{"compound": "Li2InGaS4", "space_group": "I-42m", "method": "r2SCAN", "cell volume [Å³]": 337.7, "number of formula units Z": 2}
{"compound": "PtAg3", "space_group": "Pm-3m", "method": "HSE06", "cell volume (Z = 1) [Å³]": 67.39}
{"compound": "La2Cu4Zn5", "space_group": "Fmmm", "method": "r2SCAN", "cell volume (44 atoms) [Å³]": 773.5, "volume per atom [Å³]": 17.58}
{"compound": "T′-phase praseodymium cuprate", "method": "PBE", "cell volume [Å³]": 187.9, "number of formula units Z": 2, "volume per atom [Å³]": 13.42}
{"compound": "hafnium diselenide", "space_group": "Pca21", "method": "HSE06", "cell volume [Å³]": 270.9, "number of formula units Z": 4, "volume per atom [Å³]": 22.57}
{"compound": "Y2Ru2SnC", "space_group": "Immm", "method": "r2SCAN", "cell volume (12 atoms) [Å³]": 242.6, "volume per atom [Å³]": 20.22}
{"compound": "pyrochlore lead pyrotantalate", "method": "HSE06", "cell volume [Å³]": 1229, "number of formula units Z": 8}
{"compound": "CoRh2Zn", "space_group": "Pmc21", "method": "r2SCAN", "cell volume [Å³]": 208.8, "number of formula units Z": 4}
{"compound": "WC-type tantalum nitride", "method": "PBEsol", "cell volume [Å³]": 21.31, "number of formula units Z": 1}
{"compound": "Ir2Ni4In2BC", "space_group": "I4/mmm", "method": "HISS", "cell volume [Å³]": 244.7, "number of formula units Z": 2}
{"compound": "BaSrSc2Te6", "space_group": "Cm", "method": "optB88-vdW", "cell volume (20 atoms) [Å³]": 754.2, "volume per atom [Å³]": 37.71}
{"compound": "NbTa", "space_group": "Cmmm", "method": "MACE-MPA-0 (machine-learned potential)", "cell volume [Å³]": 73.27, "number of formula units Z": 2}
{"compound": "Na4AuBr2Cl", "space_group": "P2/m", "method": "PBEsol", "cell volume [Å³]": 201.4, "number of formula units Z": 1}
{"compound": "zincblende cadmium telluride", "space_group": "F-43m", "method": "HSEsol", "cell volume [Å³]": 271.8, "number of formula units Z": 4}
{"compound": "ScVB3", "space_group": "Cmcm", "method": "r2SCAN", "cell volume [Å³]": 191.2, "number of formula units Z": 4}
{"compound": "Ag2TiSeTe2", "space_group": "Cmc21", "method": "PET-MAD-S 1.6 (machine-learned potential)", "cell volume (Z = 4) [Å³]": 708.5}
{"compound": "Au2ZnSnSe4", "space_group": "Aem2", "method": "PBEsol", "cell volume [Å³]": 820.6, "number of formula units Z": 4, "volume per atom [Å³]": 25.64}
{"compound": "NiAuTe", "space_group": "P4/nmm", "method": "r2SCAN+rVV10", "cell volume [Å³]": 109.3, "number of atoms in the cell": 6, "volume per atom [Å³]": 18.22}
{"compound": "Sr6Cr2Ge3MoO18", "space_group": "P-3m1", "method": "r2SCAN", "cell volume [Å³]": 342.3, "number of atoms in the cell": 30, "volume per atom [Å³]": 11.41}
{"compound": "GdPtGe3", "space_group": "Cmmm", "method": "PBE+U", "cell volume [Å³]": 410.0, "number of formula units Z": 4}
{"compound": "CsKLiGaF6", "space_group": "F-43m", "method": "r2SCAN", "cell volume (Z = 4) [Å³]": 566.4, "volume per atom [Å³]": 14.16}
{"compound": "FeNi4Cd3", "space_group": "P4/mmm", "method": "PBEsol", "cell volume [Å³]": 109.5, "number of formula units Z": 1}
{"compound": "Co2TiGe", "space_group": "Fm-3m", "method": "r2SCAN", "cell volume [Å³]": 195.4, "number of formula units Z": 4}
{"compound": "InGa5B2P8", "space_group": "R3m", "method": "PET-OMAD-S (machine-learned potential)", "cell volume (hexagonal axes, 48 atoms) [Å³]": 884.8, "volume per atom [Å³]": 18.43}